Calculated properties

At the SevenNet-l3i5 (machine-learned potential) level, Rb2WBr2I4 in No. 139 shows a unit cell volume (Z = 2) of 727.2 Å³.
At the DFT-r2SCAN level, URhGa5 in No. 123 shows a unit cell volume (Z = 1) of 123.3 Å³.
According to r2SCAN+SOC, Sc2TiC2 in No. 15 has a unit cell volume of 288.5 Å³, a number of atoms in the cell of 20 and a volume per atom of 14.42 Å³.
According to DFT-PBEsol, ordered Sn0.5Ge0.25Si1.25C in No. 6 has a unit cell volume of 182.0 Å³ and a number of atoms in the cell of 12.
According to PET-OMAD-S (machine-learned potential), vacancy-ordered double perovskite rubidium hafnium chloride has a unit cell volume (Z = 4) of 1027 Å³ and a volume per atom of 28.52 Å³.
According to r2SCAN+rVV10, C19H16FN3O in P-1 has a unit cell volume of 738.4 Å³, a number of formula units Z of 2 and a volume per atom of 9.230 Å³.
At the DFT-r2SCAN level, Fe3NiAs8 in P2/m shows a unit cell volume of 186.5 Å³, a number of formula units Z of 1 and a volume per atom of 15.54 Å³.
At the DFT-r2SCAN level, AgZnTaO4 in I-4 shows a unit cell volume of 231.9 Å³, a number of atoms in the cell of 14 and a volume per atom of 16.56 Å³.
At the DFT-HSE06 level, Be4TeO7 in No. 216 shows a unit cell volume of 433.0 Å³ and a number of formula units Z of 4.
According to DFT-HSE06, Ca3NBi in P63/mmc has a unit cell volume (10 atoms) of 250.9 Å³ and a volume per atom of 25.09 Å³.
At the DFT-r2SCAN level, NdTa3O9 in No. 11 shows a unit cell volume of 335.1 Å³ and a number of formula units Z of 2.
At the PET-OMat-S (machine-learned potential) level, Co5Ag3 in No. 65 shows a unit cell volume of 216.6 Å³, a number of atoms in the cell of 16 and a volume per atom of 13.53 Å³.
At the PBEsol+D3 level, Mg2Zn3O5 in R3m shows a unit cell volume (hexagonal axes, 30 atoms) of 353.0 Å³ and a volume per atom of 11.77 Å³.
According to DFT-r2SCAN, ZrFeIr4Zn2 in No. 123 has a unit cell volume (Z = 1) of 116.2 Å³ and a volume per atom of 14.53 Å³.
At the revPBE level, NaCl-type lanthanum nitride shows a unit cell volume (8 atoms) of 152.1 Å³.
At the r2SCAN+rVV10 level, Li4SrAs2 in No. 166 shows a unit cell volume (hexagonal axes) of 399.2 Å³ and a number of atoms in the cell of 21.